Simulation summary

## WN in contact with ZnTe(110)
r²SCAN with HSE06 band edges results
remark: this method failed its lab check
electron barrier height: 0.97 eV
hole barrier height: 0.99 eV